{"compound": "(100)-oriented RhAg2F8 surface", "space_group": "C2/m", "system": "9.6 Å film", "method": "PBEsol+DMFT", "largest persistent d-electron local moment in the paramagnet [μ_B]": 0.904, "maximum short-time (τ = 0) d-shell moment [μ_B]": 1.425, "quasiparticle mass renormalisation": 1.361}
{"compound": "GaN/amorphous Hf0.9Zn0.1O1.38N0.35 interface", "method": "r2SCAN with hybrid band edges", "remark": "a learned potential made the glass", "VBO (barrier for holes) [eV]": 0.124}
{"compound": "Ba3ThSe5S2", "space_group": "Imm2", "system": "Th monovacancy (V_Th)", "method": "r2SCAN+rVV10 with HSE06 band edges", "remark": "further charges may be stable", "(−/2−) thermodynamic transition level above the valence band edge [eV]": 1.20, "(−/2−) thermodynamic transition level below the conduction band edge [eV]": 1.28, "(2−/3−) thermodynamic transition level above the valence band edge [eV]": 1.65, "(2−/3−) thermodynamic transition level below the conduction band edge [eV]": 0.84, "(3−/4−) thermodynamic transition level above the valence band edge [eV]": 1.74, "(3−/4−) thermodynamic transition level below the conduction band edge [eV]": 0.74}
{"compound": "NaCaCeBr6", "space_group": "P-31c", "method": "r2SCAN+U shifted to the HSE06 gap", "photon energy at which the direct absorption coefficient reaches 1 μm⁻¹ [eV]": 6.11, "calculated absorption onset energy minus bandgap [eV]": 1.28, "photon energy at which the direct absorption coefficient reaches 10 μm⁻¹ [eV]": 7.52, "coefficient of direct absorption for 589 nm light [per μm]": 0.00, "ideal PCE at 0.5 μm absorber thickness (direct transitions only) [%]": 0.0}
{"compound": "Sr2Ca3Sb4", "space_group": "P21/c", "method": "r2SCAN+rVV10", "formation energy from the elements [eV per atom]": -1.2}
{"compound": "CrMnRuSi", "space_group": "Imm2", "method": "r²SCAN", "Cr 3d orbital occupancy per atom": 5.0, "chromium 3d band centre (filled states only, Fermi level at zero) [eV]": -2.37, "Mn 3d orbital occupancy per atom": 5.7, "manganese 3d band centre (filled states only, Fermi level at zero) [eV]": -3.01, "Ru 4d orbital occupancy per atom": 7.5, "ruthenium 4d band centre (filled states only, Fermi level at zero) [eV]": -3.07}
{"compound": "CaAsP", "space_group": "C2", "method": "r²SCAN", "max. thickness-shear k² [%]": 0.4, "maximum effective transverse piezoelectric coefficient e_31,f [C/m²]": 0.22, "energy-harvesting figure of merit FOM_max [GPa]": 0.28}
{"compound": "YAgO", "space_group": "P4/nmm", "method": "r²SCAN", "unscreened free-electron (Drude) plasma energy [eV]": 1.58, "minimum principal-axis bare plasma energy ħω_p,min [eV]": 0.64, "ħω of the lowest plasmon [eV]": 12.77, "plasmonic figure of merit −ε′/ε″ at 633 nm": 0.05, "fraction of incident sunlight absorbed by an opaque specimen [%]": 44, "fraction of daylight transmitted by a 10-nm-thick film [%]": 49}
{"compound": "SrBi2NiSe5", "space_group": "C2/m", "method": "r²SCAN", "mass density [g/cm^3]": 6.51, "ΔE vs. competing phases [meV/atom]": 97, "cohesive energy of the solid [eV per atom]": 3.38}
{"compound": "CsYMnCl6", "space_group": "P312", "method": "r2SCAN+U+rVV10", "manganese site moment [μ_B]": 4.51}
{"compound": "Mn2(CO3)3", "space_group": "P-1", "method": "r2SCAN+U", "effective electron mass at 3° to the [10−1] direction [m0]": 0.75, "effective electron mass at 18° to the b* axis [m0]": 13}
{"compound": "Ba8AgBi5", "space_group": "I-4", "system": "(110) surface, ending in half a plane of Ag over Ba, from the bulk band edges", "method": "HSE", "surface ionization potential [eV]": 3.5}